Zr4ZnAl in I422 / r2SCAN / resistivity × MFP, worst axis 31.6 ×10⁻¹⁶ Ω m²
monoclinic Na3PrPm2S6 in C2/m / HSE06 (remark: 4f levels left out) / computed energy band gap 3.07 eV
monoclinic Ho5Ir2 in C2/c, 193Ir Mössbauer spectrum / r2SCAN / Ir isomer shift δ (vs. Ir metal) 2.77 mm/s
Zr4AlC3 in P63/mmc / r2SCAN / enthalpy of formation -0.89 eV/atom
tetragonal Ag2CuVTe4 in P-42m / r2SCAN (remark: signs depend on the cell's orientation) / NLO coefficient d14 8.71 pm/V
rhombohedral La3Au2Al7 in R-3m / r2SCAN / bare Drude plasma energy 3.69 eV / smallest eigenvalue of the unscreened plasma frequency tensor 3.18 eV / energy of the lowest plasmon mode 13.13 eV / plasmonic FOM (−Re ε/Im ε) at 633 nm 0.10 / total solar absorptance of an opaque surface 37 % / visible light transmittance of a 10 nm film 16 %
triclinic ZnIn2TeSe3 in P1 / r2SCAN + SOC / conductivity-to-relaxation-time ratio (undoped, most conductive direction, 600 K) 4.5e-05 ×10¹⁸ per Ω m s / conductivity-to-relaxation-time ratio (undoped, most conductive direction, 900 K) 0.0039 ×10¹⁸ per Ω m s / undoped electrical conductivity over relaxation time along the second principal axis at 600 K 2.6e-05 ×10¹⁸ per Ω m s / undoped electrical conductivity over relaxation time along the second principal axis at 900 K 0.0024 ×10¹⁸ per Ω m s / smallest principal value of intrinsic σ/τ at 600 K 2.3e-05 ×10¹⁸ per Ω m s / smallest principal value of intrinsic σ/τ at 900 K 0.0021 ×10¹⁸ per Ω m s
zincblende AlAs in F-43m, As-site O paired with Al-site Si / r2SCAN / binding energy for O_As⁺¹ + Si_Al⁺¹ -> (O_As-Si_Al)⁺² (> 0 is attractive) -0.76 eV / binding energy for O_As⁰ + Si_Al⁺¹ -> (O_As-Si_Al)⁺¹ (> 0 is attractive) 0.43 eV / binding energy for O_As⁻¹ + Si_Al⁺¹ -> (O_As-Si_Al)⁰ (> 0 is attractive) 1.18 eV
orthorhombic Ru3IrO8 in Immm / r2SCAN / elastic modulus c11 571 GPa / elastic modulus c12 181 GPa / elastic modulus c13 185 GPa / elastic modulus c22 506 GPa / elastic modulus c23 46.6 GPa / elastic modulus c33 523 GPa
tetragonal Zr3P(0 0 1) in P42/n / r2SCAN / surface formation energy 1.88 J/m²
orthorhombic Ba2Pt5Au5 in Pmmm, Au-site Hg (next to 2 Au and 4 Pt), 10% Hg / TM / electronic DOS in a window of about ±0.4 eV centered on the Fermi energy 0.441 states/eV per atom
orthorhombic LuVO4 in Cmcm, electrons / r2SCAN + SOC / thermopower at 300 K for a doping level of 1e+18 cm⁻³ -540 uV/K / thermopower at 300 K for a doping level of 1e+19 cm⁻³ -344 uV/K / thermopower at 300 K for a doping level of 1e+20 cm⁻³ -161 uV/K / thermopower at 300 K for a doping level of 1e+21 cm⁻³ -46 uV/K
rhombohedral CsScTe2 in R-3m / TASK / computed energy band gap 1.77 eV
monoclinic Na3ScPu2Se6 in C2/m / r2SCAN+rVV10 / spin splitting between the valence band edges 1.33 eV / energy separation between the spin-up and spin-down conduction band minima 0.65 eV
rhombohedral Mo3S4 in R-3, at 300 K / r2SCAN / frequency at which the normalised accumulated lattice thermal conductivity reaches 50% 48 cm⁻¹ / frequency at which the normalised accumulated lattice thermal conductivity reaches 90% 114 cm⁻¹
orthorhombic Rb2PdF3Br in Amm2 / DD-RSH-CAM / computed energy band gap 6.09 eV